wurtzite ZnO in P63mc, Mg on Zn's site next to Mg on Zn's site by r2SCAN meta-GGA → lowest energy found relative to the nearest pair (charge 0, 4.56 Å apart) 0.00 eV
wurtzite GaN in P63mc, P on N's site next to Si on Ga's site by r2SCAN meta-GGA → lowest energy found relative to the nearest pair (charge +1, 3.23 Å apart) 0.22 eV, lowest energy found relative to the nearest pair (charge +1, 3.73 Å apart) 0.04 eV, lowest energy found relative to the nearest pair (charge +1, 3.74 Å apart) -0.02 eV, lowest energy found relative to the nearest pair (charge +1, 4.54 Å apart) -0.12 eV
monoclinic HfO2 in P21/c, Mg on Hf's site next to Nb on Hf's site by r2SCAN meta-GGA → lowest energy found relative to the nearest pair (charge -1, 4.54 Å apart) 0.28 eV